| Compound | Space group | Functional | Result |
|---|---|---|---|
| Mg2OsRuO8 | P2 | hybrid DFT (HSE06) | cell volume V 129.2 Å³; number of formula units Z 1; volume per atom 10.76 Å³ |
| Rb2SF4Cl2 | I4/m | mBEEF | cell volume V (Z = 2) 439.1 Å³; volume per atom 24.40 Å³ |